Computed values

[HSE] monoclinic HfO2 in P21/c, F on O's site next to interstitial N (remark: F_O–N_i can rearrange into a lower defect): (+3/+4) defect level above the top of the valence band = 0.76 eV, (+3/+4) defect level below the bottom of the conduction band = 4.92 eV, (+2/+3) defect level above the top of the valence band = 1.87 eV, (+2/+3) defect level below the bottom of the conduction band = 3.82 eV, (0/+2) defect level above the top of the valence band = 2.22 eV, (0/+2) defect level below the bottom of the conduction band = 3.47 eV
[HSE] Al2TeSe2 in I41md, F_Se: (−1/+1) defect level above the top of the valence band = 1.86 eV, (−1/+1) defect level below the bottom of the conduction band = 1.43 eV
[r2SCAN with HSE06 band edges] scheelite-type SrWO4, N_O (remark: further charges may be stable): (+2/+3) defect level above the top of the valence band = 0.85 eV, (+2/+3) defect level below the bottom of the conduction band = 5.20 eV, (0/+2) defect level above the top of the valence band = 1.70 eV, (0/+2) defect level below the bottom of the conduction band = 4.35 eV, (−1/0) defect level above the top of the valence band = 2.59 eV, (−1/0) defect level below the bottom of the conduction band = 3.45 eV
[DD-RSH-CAM] beta-BeO, Ga_Be: (−1/+1) defect level above the top of the valence band = 8.25 eV, (−1/+1) defect level below the bottom of the conduction band = 3.08 eV, (−3/−1) defect level above the top of the valence band = 9.76 eV, (−3/−1) defect level below the bottom of the conduction band = 1.58 eV
[HSE] Sr2SnS4 in Ama2, Sn on S's site, site 8c at 0.05 0.27 0.16: (+2/+3) defect level above the top of the valence band = 0.58 eV, (+2/+3) defect level below the bottom of the conduction band = 3.02 eV, (0/+2) defect level above the top of the valence band = 2.23 eV, (0/+2) defect level below the bottom of the conduction band = 1.37 eV, (−1/0) defect level above the top of the valence band = 2.53 eV, (−1/0) defect level below the bottom of the conduction band = 1.08 eV
[HSE] GeSb2Te4 in R3m, Ge_i: (+1/+2) defect level above the top of the valence band = 0.40 eV, (+1/+2) defect level below the bottom of the conduction band = 0.00 eV, (0/+1) defect level above the top of the valence band = 0.40 eV, (0/+1) defect level below the bottom of the conduction band = 0.00 eV
[r2SCAN+rVV10 with HSE06 band edges] Ba4TiSb4 in P42/nmc, H_i: (0/+1) defect level above the top of the valence band = 0.69 eV, (0/+1) defect level below the bottom of the conduction band = 0.40 eV, (−1/0) defect level above the top of the valence band = 0.74 eV, (−1/0) defect level below the bottom of the conduction band = 0.34 eV
[HSE] sillenite-type Bi12GeO20, Ge_i (remark: further charges may be stable): (+2/+4) defect level above the top of the valence band = 1.47 eV, (+2/+4) defect level below the bottom of the conduction band = 2.15 eV, (0/+2) defect level above the top of the valence band = 3.29 eV, (0/+2) defect level below the bottom of the conduction band = 0.33 eV, (−2/0) defect level above the top of the valence band = 3.50 eV, (−2/0) defect level below the bottom of the conduction band = 0.12 eV
[HSE] AlICl6 in P21, O_Cl, at (0.19, 0.81, 0.95), Wyckoff 2a: (0/+1) defect level above the top of the valence band = 0.78 eV, (0/+1) defect level below the bottom of the conduction band = 2.64 eV, (−1/0) defect level above the top of the valence band = 1.61 eV, (−1/0) defect level below the bottom of the conduction band = 1.81 eV
[r2SCAN with HSE06 band edges] Cu2AlBS4 in I-4, V_Cu, 2c position, (x, y, z) = (0, 0.5, 0.25): (−1/0) defect level above the top of the valence band = 0.19 eV, (−1/0) defect level below the bottom of the conduction band = 2.81 eV
[DD-RSH-CAM] Hf3TiO8 in I-42m, Hf_i: (+3/+4) defect level above the top of the valence band = 4.07 eV, (+3/+4) defect level below the bottom of the conduction band = 2.21 eV
[r2SCAN with HSE06 band edges] AgZn2InS4 in I-42m, V_In (remark: further charges may be stable): (−2/−1) defect level above the top of the valence band = 1.38 eV, (−2/−1) defect level below the bottom of the conduction band = 0.79 eV, (−3/−2) defect level above the top of the valence band = 1.83 eV, (−3/−2) defect level below the bottom of the conduction band = 0.34 eV